Calculated properties

Q: What does AM05+U give for Hg2Zn2S3Se in P3m1?
A: The unit-cell volume is 182.7 Å³, the number of atoms in the cell is 8 and the volume per atom is 22.84 Å³.

Q: What does PET-OMat-S (machine-learned potential) give for Sc$_{3}$AgZn$_{2}$ intermetallic in No. 164?
A: The volume of the unit cell (6 atoms) is 116.2 Å³.

Task: estimate the HSE06 result for ZrHg$_{2}$Sb (zirconium mercury antimonide) in No. 119.
Answer: unit cell volume 177.8 Å³ and number of formula units Z 2

Q: What does r²SCAN give for Ni$_{5}$Zn$_{2}$SiB$_{2}$ in No. 127?
A: The unit-cell volume is 203.0 Å³ and the number of atoms in the cell is 20.

Task: estimate the r²SCAN result for Ni$_{3}$CdZn$_{2}$Al$_{12}$ intermetallic in No. 141.
Answer: cell volume V (72 atoms) 1185 Å³

Q: What does PET-OMat-S (machine-learned potential) give for LaCrAsS in No. 129?
A: The unit cell volume (8 atoms) is 189.6 Å³ and the volume per atom is 23.70 Å³.

Q: What does r²SCAN give for Rb$_{2}$CaZn$_{2}$SeS$_{3}$ in No. 8?
A: The unit cell volume (18 atoms) is 465.4 Å³ and the volume per atom is 25.86 Å³.

Q: What does TM give for Ba$_{2}$ZrNbO$_{6}$ (barium zirconium niobium oxide) in No. 225?
A: The cell volume is 572.6 Å³ and the number of formula units Z is 4.

Task: estimate the r²SCAN result for Mo$_{3}$Al intermetallic in No. 71.
Answer: cell volume V (8 atoms) 122.9 Å³ and volume per atom 15.36 Å³

Task: estimate the LDA result for antiperovskite Sc$_{3}$BPb.
Answer: unit cell volume 95.61 Å³, number of atoms in the cell 5 and volume per atom 19.12 Å³

Q: What does r²SCAN give for Ni$_{3}$GaSi$_{5}$ (nickel gallium silicide) in No. 44?
A: The unit cell volume (18 atoms) is 236.7 Å³.

Q: What does MS2 give for AlSb in F-43m?
A: The volume of the conventional unit cell (Z = 4) is 235.4 Å³ and the volume per atom is 29.43 Å³.

Task: estimate the GGA-PBEsol result for LiH2PO4 in Fdd2.
Answer: volume of the unit cell 579.8 Å³ and number of atoms in the cell 64

Q: What does r²SCAN+rVV10 give for TlHoGeBr6 in P312?
A: The conventional cell volume is 310.1 Å³, the number of formula units Z is 1 and the volume per atom is 34.46 Å³.

Task: estimate the r²SCAN result for Zr$_{3}$W$_{2}$Si$_{3}$C in No. 193.
Answer: unit cell volume 274.7 Å³, number of formula units Z 2 and volume per atom 15.26 Å³

Q: What does rVV10 give for SnPb$_{2}$O$_{4}$ (tin lead oxide) in No. 1?
A: The unit cell volume is 257.5 Å³, the number of formula units Z is 2 and the volume per atom is 18.39 Å³.

Task: estimate the r²SCAN result for cubic Ag2O in Pn-3m.
Answer: cell volume V 107.6 Å³ and number of atoms in the cell 6

Q: What does r²SCAN give for Zr$_{2}$HgBiN (zirconium mercury bismuth nitride) in No. 164?
A: The unit cell volume is 203.4 Å³, the number of atoms in the cell is 10 and the volume per atom is 20.34 Å³.

Q: What does r²SCAN give for Sc$_{2}$Ir$_{5}$ZnSi$_{2}$ (scandium iridium zinc silicide) in No. 127?
A: The unit cell volume (Z = 2) is 300.4 Å³.

Task: estimate the LDA result for In$_{2}$GaAlP$_{4}$ (indium gallium aluminum phosphide) in No. 82.
Answer: unit-cell volume (16 atoms) 355.1 Å³

Task: estimate the PBEsol+D3(BJ) result for GaAl3N4 in Pm.
Answer: volume of the conventional unit cell (8 atoms) 85.54 Å³

Q: What does r²SCAN+D4 give for C$_{3}$O$_{3}$N$_{3}$Cl$_{3}$ in No. 60?
A: The cell volume V is 760.8 Å³ and the number of atoms in the cell is 48.

Task: estimate the r²SCAN result for Ca$_{5}$(BO$_{3}$)$_{3}$F in No. 8.
Answer: volume of the conventional unit cell 452.2 Å³, number of atoms in the cell 36 and volume per atom 12.56 Å³

Task: estimate the GGA-PBEsol result for B2 VRu.
Answer: unit-cell volume 26.21 Å³ and number of atoms in the cell 2